Calculated properties

Formula; Symmetry; System; Functional; Result
Zn3SeS2; Imm2; temperature: 300; r2SCAN; "maximum directional lattice thermal conductivity at 300 K from the Boltzmann transport equation with r2SCAN 21.63 W m⁻¹ K⁻¹; isotopically pure average lattice thermal conductivity at 300 K (r2SCAN, BTE) 21.75 W m⁻¹ K⁻¹; relative weight of four-phonon processes in the scattering of heat-conducting phonons at 300 K (r2SCAN Boltzmann transport) 14.9 %; cutoff MFP giving half of the total lattice thermal conductivity at 300 K by the BTE with the r2SCAN meta-GGA 229.6 nm; κL along a at 300 K (BTE, r2SCAN) 21.63 W m⁻¹ K⁻¹; b-axis lattice thermal conductivity at 300 K from the Boltzmann transport equation with r2SCAN 19.31 W m⁻¹ K⁻¹"
NaMoO2; P-1; temperature: 300; r2SCAN; "maximum directional lattice thermal conductivity at 300 K from the Boltzmann transport equation with r2SCAN 14.18 W m⁻¹ K⁻¹; isotopically pure average lattice thermal conductivity at 300 K (r2SCAN, BTE) 11.04 W m⁻¹ K⁻¹; relative weight of four-phonon processes in the scattering of heat-conducting phonons at 300 K (r2SCAN Boltzmann transport) 10.1 %; cutoff MFP giving half of the total lattice thermal conductivity at 300 K by the BTE with the r2SCAN meta-GGA 38.2 nm; κL along a at 300 K (BTE, r2SCAN) 14.16 W m⁻¹ K⁻¹; b-axis lattice thermal conductivity at 300 K from the Boltzmann transport equation with r2SCAN 12.84 W m⁻¹ K⁻¹"
KAuSe; No. 63; -; r²SCAN+rVV10; "maximum directional lattice thermal conductivity at 300 K from the Boltzmann transport equation with r2SCAN 1.57 W m⁻¹ K⁻¹; gain in phonon thermal conductivity at 300 K on removing isotope scattering (r2SCAN with a dispersion correction) 0.5 %"
BaSnGe; No. 62; temperature: 300; r2SCAN; "maximum directional lattice thermal conductivity at 300 K from the Boltzmann transport equation with r2SCAN 0.96 W m⁻¹ K⁻¹; isotopically pure average lattice thermal conductivity at 300 K (r2SCAN, BTE) 0.76 W m⁻¹ K⁻¹; relative weight of four-phonon processes in the scattering of heat-conducting phonons at 300 K (r2SCAN Boltzmann transport) 14.1 %; cutoff MFP giving half of the total lattice thermal conductivity at 300 K by the BTE with the r2SCAN meta-GGA 14.6 nm; κL along a at 300 K (BTE, r2SCAN) 0.62 W m⁻¹ K⁻¹; b-axis lattice thermal conductivity at 300 K from the Boltzmann transport equation with r2SCAN 0.96 W m⁻¹ K⁻¹"
PtSnO4; No. 87; temperature: 300; r2SCAN; "maximum directional lattice thermal conductivity at 300 K from the Boltzmann transport equation with r2SCAN 58.01 W m⁻¹ K⁻¹; isotopically pure average lattice thermal conductivity at 300 K (r2SCAN, BTE) 26.69 W m⁻¹ K⁻¹; relative weight of four-phonon processes in the scattering of heat-conducting phonons at 300 K (r2SCAN Boltzmann transport) 5.0 %; cutoff MFP giving half of the total lattice thermal conductivity at 300 K by the BTE with the r2SCAN meta-GGA 138.9 nm; κL along a at 300 K (BTE, r2SCAN) 9.48 W m⁻¹ K⁻¹; b-axis lattice thermal conductivity at 300 K from the Boltzmann transport equation with r2SCAN 9.48 W m⁻¹ K⁻¹"
LaBi2O4Cl; No. 123; -; r²SCAN+rVV10; maximum directional lattice thermal conductivity at 300 K from the Boltzmann transport equation with r2SCAN 8.73 W m⁻¹ K⁻¹